## UTeO₆ (space group No. 148), (011̄2) facet
HSE06, with the vacuum from r²SCAN+rVV10 results
surface ionization potential from the HSE06 hybrid functional: 9.73 eV
depth of the HSE06 conduction band edge below the vacuum level at the most stable surface: 6.50 eV